formula, space group, theory, enthalpy of formation [eV atom⁻¹]
Ba2LaAs2, "R-3m, rhombohedral", r²SCAN+rVV10, -1.35